- Cu3TaTe3Se in R3m: HSE06 + spin-orbit coupling undoped Seebeck coefficient with scattering by density of states (900 K) 854 μV/K
- CuAgNiSn2 in P3m1: SG4 volume 17.2 Å³ per atom
- cubic BAs in F-43m: revPBE+D3 lattice constant a 4.743 Å; vs measured: a = 4.78 Å (zincblende, 298 K)
- InAlN2 in Pna21, Mg on In's site, in equilibrium with the phases into which the crystal would decompose: r²SCAN with HSE06 band edges (remark: further charges may be stable) formation energy with Fermi level in mid gap 1.00 eV
- BaSr3F8 in Pm-3m, Sr vacancy: r²SCAN with HSE06 band edges (remark: further charges may be stable) emission width at 300 K (electron capture at charge -1) 0.98 eV
- Mg2Ga4Ge in I4/mmm: r2SCAN states at the Fermi level 0.22 per eV per atom
- KCeCoSe3 in Cmcm: r²SCAN+rVV10 calculated band gap 0.00 eV
- YAsO3 in R3m: r2SCAN electronic permittivity 3.23, ionic permittivity 3.79, refractive index 1.80, birefringence 0.080, reflectance below the gap 0.081, electronic polarisability 8.84 Å³ per formula unit
- SrPtN in P4/mmm: r2SCAN states at Fermi level with spin-orbit coupling 0.31 per eV per atom
- InHf2Te4 in P2/m: r²SCAN+rVV10 width of hyperbolic range 0.48 eV, mean interband ε2 from 800 to 2500 nm 5.9
- HfTiPd in P4/mmm: r2SCAN volume 17.6 Å³ per atom
- La2Co2Ga in Immm: r2SCAN field gradient Vzz (La) -6.25 ×10²¹ V/m², field gradient's asymmetry (La) 0.23, quadrupole coupling size (La) 31.1 MHz, highest NQR line (La) 6.64 MHz, field gradient Vzz (Co) 4.30 ×10²¹ V/m², field gradient's asymmetry (Co) 0.68
- TlZnCl3 (001) surface in C2/m, d_slab = 19.4 Å: HSE06 (remark: doubtful: the cell may not be fully relaxed) surface electron affinity 2.58 eV
- amorphous 29Al2O3–42.6SrO–28.4HfO2 (mol%): r²SCAN+rVV10 (remark: a learned potential made the glass) mean Born charge (Al) 2.63 e, mean Born charge (Hf) 4.28 e, mean Born charge (O) -2.03 e, mean Born charge (Sr) 2.47 e
- CaMg3O4 in Pmmm: r2SCAN vibrational free energy (50 K) 66 meV/atom, vibrational free energy (100 K) 65 meV/atom, vibrational free energy (200 K) 59 meV/atom, vibrational free energy (298 K) 46 meV/atom, vibrational free energy (600 K) -31 meV/atom, vibrational free energy (1000 K) -190 meV/atom
- Sc2ZrRh3 in Cmmm: r2SCAN volume 17.0 Å³ per atom
- Mg2ZnS3 in Cc: r2SCAN elastic constant (C11) 106 GPa, elastic constant (C12) 49.3 GPa, elastic constant (C13) 41.2 GPa, elastic constant (C22) 106 GPa, elastic constant (C23) 42.4 GPa, elastic constant (C33) 113 GPa
- C23H28NO3P in P1: r²SCAN+rVV10 shifted to the HSE06 gap refractive index at long wavelengths 1.71, electronic permittivity 2.92, refractive index at 589 nm 1.75, birefringence at long wavelengths 0.148, birefringence at 589 nm 0.180, Abbe number 25
- FeCr2TiO6 in P1: r²SCAN+U magnetic moment 0.20 μB per atom
- Ba2Cu2FeF12 in P-1: r²SCAN+U bulk modulus 65 GPa
- SnTe2 in P-3m1, (0001) surface: r²SCAN+rVV10 work function 5.38 eV
- SrAuO2 in C2/m: r2SCAN change of the gap with temperature near 300 K at a fixed lattice, with r2SCAN's phonons -0.689 meV/K
- BaMgIn2 in R-3m: r2SCAN reflectance (450 nm) 59 %, reflectance (550 nm) 49 %, reflectance (633 nm) 56 %, reflectance (650 nm) 57 %
- BaPt2S3 in P41212, Pt vacancy, in the growth that favours it most: r²SCAN with HSE06 band edges formation energy with Fermi level in mid gap 0.95 eV
- MgPb4Se5 in R3m: B3LYP+SOC calculated band gap 1.44 eV
- zinc-blende CdTe in F-43m, As on Te's site next to a vacancy of Cd: HSE06 (remark: As_Te–v_Cd(+2) can rearrange into a lower defect; As_Te–v_Cd can rearrange into a lower defect) net spin moment (charge +2) 1 μB
- Zr5Bi in Cmmm: r2SCAN reflectance (450 nm) 55 %, reflectance (550 nm) 54 %, reflectance (633 nm) 51 %, reflectance (650 nm) 52 %
- Zn6S3Se2Te in Cm, sulfur-site chlorine (ClS) (site 2 of 3), site fraction 1/9: MACE-MPA-0+D3(BJ) (machine-learned potential) substitution energy 0.25 eV
- La2TiPt4Si3 in P-4m2: r2SCAN wavelength (dip in reflectance) 540 nm, reflectance (dip in reflectance) 40 %
- Ba3Ni2Sn7 in Cmmm: r2SCAN unscreened plasma energy of free electrons 3.70 eV, least unscreened plasma energy over polarisations 2.37 eV, lowest plasmon 11.58 eV, plasmonic quality −ε1/ε2 at 633 nm 0.06, sunlight absorbed by an opaque piece 41 %, daylight through a 10 nm film 27 %
- La8RuRh2Ir in P2/m: r2SCAN states at the Fermi level per eV per atom of its element (La 5d) 0.83, states at the Fermi level per eV per atom of its element (La 4f) 0.077, states at the Fermi level per eV per atom of its element (Ru 4d) 0.15, states at the Fermi level per eV per atom of its element (Rh 4d) 0.13, states at the Fermi level per eV per atom of its element (Ir 5d) 0.093
- Cs3Mo2O6F3 in P63/mmc: r2SCAN electrons per atom (filled shells, F 2p) 5.6, band centre from the valence band top (filled shells, F 2p) -3.09 eV